DFT-r2SCAN gives AuPtW [P4/nmm, #129] a first-neighbor distance r(W–Pt) of 2.71 Å and a shortest Au–Au bond length of 2.79 Å.
DFT-r2SCAN predicts that Mn3Si4Zr2 [P2_1/c, #14] has a first-neighbor distance r(Mn–Si) of 2.41 Å, a shortest Si–Si bond length of 2.43 Å and a first-neighbor distance r(Zr–Si) of 2.68 Å.
r²SCAN+rVV10 predicts that Cs3Ta2OCl10 [I4/mmm] has a first-neighbor distance r(Ta–O) of 1.88 Å, a first-neighbor distance r(Ta–Cl) of 2.40 Å and a first-neighbor distance r(Cs–Cl) of 3.45 Å.
DFT-r2SCAN predicts that Ca5GaAl4Si5 [P-6m2] has a first-neighbor distance r(Ga–Si) of 2.41 Å, a first-neighbor distance r(Al–Si) of 2.42 Å, a first-neighbor distance r(Ca–Al) of 3.13 Å and a first-neighbor distance r(Ca–Si) of 3.16 Å.
DFT-r2SCAN gives B2CoMo2 [Immm, #71] a shortest B–B bond length of 1.87 Å, a first-neighbor distance r(Co–B) of 2.07 Å and a first-neighbor distance r(Mo–B) of 2.32 Å.
DFT-r2SCAN gives Ga2Hf [Cmmm, #65] a shortest Ga–Ga bond length of 2.69 Å and a first-neighbor distance r(Hf–Ga) of 2.75 Å.
r²SCAN+rVV10 gives CsMg4P3 [P4/mmm, #123] a first-neighbor distance r(Mg–P) of 2.51 Å and a first-neighbor distance r(Cs–P) of 3.88 Å.
DFT-r2SCAN predicts that In2O8SnU [Cmmm, #65] has a first-neighbor distance r(Sn–O) of 2.00 Å, a first-neighbor distance r(U–O) of 2.04 Å and a first-neighbor distance r(In–O) of 2.12 Å.
r²SCAN+rVV10 predicts that C6H6N4O4 [Cc, #9] has a first-neighbor distance r(H–N) of 1.01 Å, a first-neighbor distance r(C–H) of 1.08 Å, a first-neighbor distance r(O–N) of 1.24 Å and a first-neighbor distance r(C–N) of 1.33 Å.
DFT-r2SCAN gives BiO4Ru [P2_1/c, #14] a first-neighbor distance r(Ru–O) of 1.88 Å and a first-neighbor distance r(Bi–O) of 2.26 Å.
DFT-r2SCAN gives AlBiO3 [I4/mcm, #140] a first-neighbor distance r(Al–O) of 1.90 Å and a first-neighbor distance r(Bi–O) of 2.44 Å.
DFT-r2SCAN predicts that orthorhombic silver(I) thiocyanate has a first-neighbor distance r(C–N) of 1.17 Å, a first-neighbor distance r(C–S) of 1.65 Å and a first-neighbor distance r(Ag–N) of 2.19 Å.